DFT results

With DFT (r2SCAN), we obtain for ZrCuZn (P6̄m2, #187) a distance to the convex hull of 51 meV/atom, a cohesive energy of the solid of 3.92 eV atom⁻¹, an electronic density of states at the Fermi level N(E_F) of 0.60 per eV per atom, a γ_band of 4.23 mJ/(mol K²) and a density of 7.69 g/cm3. Calculations on Ca₂AgSn (P4/mmm, #123) with DFT (r2SCAN) yield a distance to the convex hull of 58 meV/atom, a cohesive energy of the solid of 3.11 eV atom⁻¹, an electronic density of states at the Fermi level N(E_F) of 0.39 per eV per atom, a γ_band of 3.64 mJ/(mol K²), a density of 4.79 g/cm3 and a DFT+SOC formation energy of -0.538 eV atom⁻¹. Calculations on HfPtNiZn (F4̄3m, #216) (+1% biaxial strain in the (111) plane) with PBEsol+DMFT yield an electronic specific heat coefficient C_el/T of 6.256 mJ/(mol K²). Calculations on Ba₄Cu₃Si₂₀ clathrate with DFT (r2SCAN) yield a distance to the convex hull of 0.0 meV/atom, a cohesive energy of the solid of 4.44 eV atom⁻¹, an electronic density of states at the Fermi level N(E_F) of 0.37 per eV per atom, a γ_band of 23.2 mJ/(mol K²) and a density of 3.92 g/cm3.